{"compound": "FrAg3S2", "space_group": "P-3m1", "method": "TM", "remark": "doubtful: it relaxed to a cell whose proportions differ from the given one's by over 8%", "volume of the unit cell [Å³]": 171.6, "number of formula units Z": 1}